DFT results

## MnCoZn6 (Fm-3m)
DFT-PBEsol results
remark: another spin order may be lower
total magnetic moment: 3.11 μB per formula unit